Calculated properties

CuMn$_2$S$_2$Se$_2$ [F$\bar{4}$3m, no. 216] by r²SCAN => position of the highest-frequency peak in the sulfur NQR spectrum 1.62 MHz
Sr2YPtO6 [Fm-3m] by r²SCAN => position of the highest-frequency peak in the oxygen NQR spectrum 1.61 MHz